crystal, space group, system, method, remark, result
In0.4375Al0.375Ga0.1875As/AlAs0.8125P0.1875 on GaAs(001), -, -, HSE06 with spin–orbit coupling, -, conduction band discontinuity ΔE_c (positive if higher in AlAs₀.₈₁₂₅P₀.₁₈₇₅) 0.0260 eV; valence band discontinuity ΔE_v (positive if higher in In₀.₄₃₇₅Al₀.₃₇₅Ga₀.₁₈₇₅As) 0.587 eV; calculated band gap of In₀.₄₃₇₅Al₀.₃₇₅Ga₀.₁₈₇₅As 1.35 eV; calculated band gap of AlAs₀.₈₁₂₅P₀.₁₈₇₅ 1.96 eV
Bi1 Ca2 Pd6, C2/m, -, r²SCAN, -, Fermi-level DOS including spin-orbit effects 0.44 per eV per atom
Co1 Fe2 Rh1, P4/mmm, -, r²SCAN, -, cell volume per atom 13 Å3/atom
Ba3 O9 W2, R-3c, "interstitial O, under the most favorable growth conditions for the defect", r2SCAN with HSE06 band edges, further charges may be stable, formation energy at the VBM for charge state 0 2.55 eV; formation energy at the VBM for charge state -1 5.62 eV; formation energy at the VBM for charge state -2 8.69 eV